Crystal	Symmetry	System	Method	Remark	Result
cubic Sc3InN(111)/trigonal SrMg2Bi2(0001) Schottky contact	-	-	r²SCAN+rVV10 with HSE06 band edges	this method failed a lab check: a barrier's change between two metals on one substrate	n-type barrier height 0.46 eV
rhombohedral Cs2Pa3OsO12	R-3m	-	r²SCAN	-	Os–O nearest-neighbor distance 1.87 Å; Pa–O nearest-neighbor distance 2.14 Å; Cs–O nearest-neighbor distance 3.37 Å
SrPb3	Pm-3m	-	r²SCAN	-	ε2 at 0.5 eV excluding the intraband (Drude) term 136; ε2 at 0.75 eV excluding the intraband (Drude) term 123; ε2 at 1 eV excluding the intraband (Drude) term 102; ε2 at 1.25 eV excluding the intraband (Drude) term 51; ε2 at 1.5 eV excluding the intraband (Drude) term 37; ε2 at 2 eV excluding the intraband (Drude) term 14
Bi2SiO5	Cmc21	-	r²SCAN	-	fixed-lattice temperature coefficient of the bandgap dE_g/dT around 300 K using r2SCAN phonons -0.608 meV/K
hexagonal Sc6PtBi2	P-62m	-	r²SCAN	-	bulk modulus B 76 GPa
orthorhombic silver bismuth disulfide	Pnma	(001) facet	r²SCAN+rVV10	-	E_vac − E_VBM 5.91 eV
rhombohedral BaMg2V2O8	R-3	-	r²SCAN	-	rms vibrational amplitude of oxygen in the c direction at 298 K 0.095 Å; rms displacement of O perpendicular to c at 298 K 0.088 Å
trigonal PbGd2Br2	P-3m1	-	r²SCAN+rVV10	-	electron effective mass in the ab plane 0.27 m0; electron effective mass me* along the c direction 0.96 m0